Simulation summary

r2SCAN+rVV10 shifted to the HSE06 gap run on C₄H₂BrIN₂ in Pnma finished: direct optical absorption onset E_onset at 1 μm⁻¹ = 4.05 eV, calculated offset of the absorption onset above the band gap = 0.17 eV, direct optical absorption onset E_onset at 10 μm⁻¹ = 4.17 eV, linear absorption coefficient (direct transitions, 589 nm) = 0.00 per μm, ideal PCE at 0.5 μm absorber thickness (direct transitions only) = 0.0 %